{"formula": "KSrP", "sg": "P4/nmm", "xc": "AM05", "electron band mass [mₑ]": 0.26}
{"formula": "Dy₃NS₃", "sg": "Pnma", "xc": "DFT-r2SCAN", "m_h* along c [mₑ]": 0.82, "a-axis hole mass m_h,a [mₑ]": 2.2, "hole effective mass along b [mₑ]": 2.2}
{"formula": "C₁₆H₁₃N₃O₂", "sg": "P1̄", "xc": "r2SCAN+rVV10", "E_hull [meV per atom]": 323, "E_coh [eV/atom]": 5.11, "crystal density [g/cc]": 1.45}
{"formula": "LaY₂Pd₉", "sg": "R3̄m", "xc": "DFT-r2SCAN", "volume-normalized absorption cross section of a small nanosphere in water (400–700 nm) [μm²/μm³]": 15, "volume-normalized absorption cross section of a small nanosphere in water (700–1350 nm) [μm²/μm³]": 4.2}
{"formula": "NaPrTe₂", "sg": "Fd3̄m", "case": "F atom occupying a Te lattice site (FTe), optimal growth conditions for forming the defect", "xc": "r2SCAN+rVV10 with HSE06 band edges", "defect formation energy of the +1 charge state for E_F at the valence band edge [eV]": -0.38, "defect formation energy of the 0 charge state for E_F at the valence band edge [eV]": 1.23}
{"formula": "La2MgRh3Sb4", "sg": "P-4m2", "xc": "DFT-r2SCAN", "modulus of the magnesium nuclear quadrupole coupling e²Qq/h [MHz]": 1.46, "highest ν_NQR(Mg) [MHz]": 0.438}
{"formula": "CsRbAgCl₃", "sg": "P2₁/m", "xc": "r2SCAN+rVV10", "hole effective mass along b [mₑ]": 1.8}
{"formula": "FeNi2Cu", "sg": "P4/mmm", "xc": "DFT-r2SCAN", "μ_0M_s [T]": 1.06, "spin polarisation P(E_F) [%]": -50}
{"formula": "Ag₂CuSbO₄", "sg": "P1", "xc": "DFT-r2SCAN", "remark": "doubtful: so small a gap may close between the k-points", "calculated electronic band gap [eV]": 0.02}
{"formula": "(100)-oriented WMoC surface", "sg": "Pca2₁", "case": "12.1-Å-thick slab", "xc": "DFT-r2SCAN", "work function [eV]": 4.22}
{"formula": "ordered AlP₀.₆As₀.₄", "sg": "C2", "xc": "PET-MAD-S 1.6 (machine-learned potential)", "remark": "without LO-TO splitting", "highest phonon wavenumber at q = 0 (without LO–TO splitting) [cm⁻¹]": 423}
{"formula": "SrPdNi", "sg": "Imma", "xc": "DFT-PBEsol", "DOS within ~0.2 eV of E_F [states/eV per atom]": 0.695, "G_H [GPa]": 37.32, "E_Hill [GPa]": 98.71, "Poisson's ratio (Hill)": 0.322, "longitudinal wave speed c_L in a polycrystal [km/s]": 4.266, "polycrystalline shear wave velocity [km/s]": 2.184}
{"formula": "CaRhIn", "sg": "P-62m", "xc": "DFT-r2SCAN", "remark": "metallic, and in good metals electrons carry most of the heat", "Pugh's ratio B/G": 2.70, "longitudinal wave speed c_L [km/s]": 4.27, "speed of sound (transverse waves) [km/s]": 2.13, "Debye velocity [km/s]": 2.39, "Debye temperature (Θ_D) [K]": 255, "minimum phonon thermal conductivity [W/mK]": 0.61}
{"formula": "Si-Al-P-O glass (cation ratio Si:Al:P = 68:18:14)", "xc": "r2SCAN+rVV10", "remark": "a learned potential made the glass", "volumetric mass density [g/cc]": 2.30}
{"formula": "antimony-tellurium-selenium glass (13 at.% Sb, 39 at.% Te and 48 at.% Se)", "xc": "r2SCAN+rVV10", "remark": "a learned potential made the glass; its conductivities tend to be high", "amorphous limit of thermal conductivity (Cahill–Pohl) at 300 K [W/mK]": 0.24, "Cahill-Pohl minimum thermal conductivity at high temperature [W/mK]": 0.24, "longitudinal sound velocity [km/s]": 2.16, "transverse speed of sound [km/s]": 1.16}
{"formula": "gamma-Ca₂GeO₄", "case": "O 1s core level, reference: IrO2, in space group 136", "xc": "DFT-r2SCAN", "E_B referred to the valence-band maximum (VBM) [eV]": 528.09, "core-level shift (CLS) [eV]": -1.91, "initial-state CLS [eV]": -4.04, "final-state contribution to the CLS [eV]": 2.13}
{"formula": "La₂Pd₃ZnSn₄", "sg": "P4̄m2", "xc": "DFT-r2SCAN", "intensity reflection coefficient at 450 nm [%]": 45, "intensity reflection coefficient at 550 nm [%]": 49, "intensity reflection coefficient at 633 nm [%]": 53, "intensity reflection coefficient at 650 nm [%]": 53}
{"formula": "beta-BaHfP₂O₈", "xc": "DFT-PBEsol", "G_H [GPa]": 43.79, "E_Hill [GPa]": 109.4, "single-crystal elastic constant C11 [GPa]": 173.6, "single-crystal elastic constant C12 [GPa]": 78.92, "single-crystal elastic constant C13 [GPa]": 31.66}
{"formula": "Fr2TeS2", "sg": "Cmc21", "xc": "r2SCAN+rVV10", "a-axis electron effective mass [mₑ]": 0.35, "m_e*[001] [mₑ]": 0.53, "electron effective mass along [010] [mₑ]": 7.9}
{"formula": "orthorhombic MnNiGe", "xc": "DFT-r2SCAN", "local magnetic moment on Mn [Bohr magnetons]": 3.53, "local magnetic moment on Ge [Bohr magnetons]": -0.11, "experimental value": "ordered moment = 2.75 μB (TiNiSi type, for Mn)"}
{"formula": "Ge3As2Te6", "sg": "R3m", "case": "holes", "xc": "r2SCAN + SOC", "remark": "The undoped crystal's own electrons and holes change the coefficient by 10 μV/K or more up to 10²⁰ per cm³ at 300 K, up to 10²⁰ at 600 K and up to 10²⁰ at 900 K, and the second set's often at heavier doping and lower temperature too. Those values hang on the overlap, and on giving electrons and holes the same relaxation time. r2SCAN can close a real gap. HSE06 gives these bands no gap", "Seebeck coefficient S at T = 300 K and doping concentration 1e+18 cm⁻³ [uV/K]": 48, "Seebeck coefficient S at T = 300 K and doping concentration 1e+19 cm⁻³ [uV/K]": 49, "Seebeck coefficient S at T = 300 K and doping concentration 1e+20 cm⁻³ [uV/K]": 47}
{"formula": "LaSn₃(100) (Pm3̄m)/TaN(100) (Fm3̄m) stack", "xc": "r2SCAN+rVV10", "work of separation W_sep [J/m²]": 1.50, "d_min (film–substrate) [Å]": 2.57, "work function difference (LaSn₃ minus TaN) [eV]": 0.100}
{"formula": "8H-ZnS", "case": "neutral vacancy on the S sublattice (VS), 2b site (1/3, 2/3, 0.84), S-rich conditions", "xc": "DFT-r2SCAN", "defect formation enthalpy ΔH_f [eV]": 4.02}
{"formula": "NiAs contact on CdSe(101̄0)", "xc": "DFT-r2SCAN", "interface energy [J/m²]": 0.84}
{"formula": "In₅P₃Te₃", "sg": "Pmm2", "xc": "r2SCAN+rVV10", "intensity reflection coefficient at 450 nm [%]": 36, "intensity reflection coefficient at 550 nm [%]": 35, "intensity reflection coefficient at 633 nm [%]": 33, "intensity reflection coefficient at 650 nm [%]": 34}
{"formula": "N", "sg": "P6₃/mmc", "case": "+2% equibiaxial strain in (0001)", "xc": "GLLB-SC", "remark": "doubtful", "hole eff. mass (directional harmonic avg.) [mₑ]": 3.348}
{"formula": "stannite-type Cu₂ZnSnS₄", "xc": "DFT-r2SCAN", "LTC in the direction of easiest heat flow at 300 K from the phonon Boltzmann equation at the r2SCAN level [W/mK]": 10.09, "relative increase in r²SCAN κ_lat at T = 300 K on removing phonon-isotope scattering [%]": 1.25}
{"formula": "Ba2Fe2As4O11", "sg": "I4/mcm", "xc": "r2SCAN+U", "dE_g/dP [meV/GPa]": 35.8, "calculated slope of E_g versus the natural logarithm of volume [eV]": -2.10, "calculated dE_g^dir/d ln V [eV]": -2.01, "log-log slope of magnetic moment versus volume": 0.05, "modulus of hydrostatic compression [GPa]": 58.6}
{"formula": "TiMoCoAl", "sg": "F4̄3m", "xc": "DFT-HSE06", "remark": "doubtful", "bulk modulus B_0 [GPa]": 170}
{"formula": "Nb4C3Cl2", "sg": "P-3m1", "case": "spin-orbit: if heavy", "xc": "anisotropic Eliashberg theory in r2SCAN", "r2SCAN superconducting critical temperature from the anisotropic Eliashberg equations with any spin–orbit coupling (SOC) correction applied [K]": 7.6}
{"formula": "germanium-tellurium-selenium glass (31 at.% Ge, 6 at.% Te and 63 at.% Se)", "xc": "r2SCAN+rVV10", "remark": "a learned potential made the glass", "volumetric mass density [g/cc]": 4.22}
{"formula": "Ga₁₄AlSn", "sg": "P4/mmm", "case": "tin-119 Mössbauer spectra", "xc": "DFT-r2SCAN", "Sn Mössbauer shift δ (w.r.t. CaSnO₃ or SnO₂) [mm/s]": 2.58, "QS(Sn) [mm/s]": -0.49, "V_zz(Sn) [×10²¹ V/m²]": 5.86, "(V_xx − V_yy)/V_zz at the Sn site": 0.00}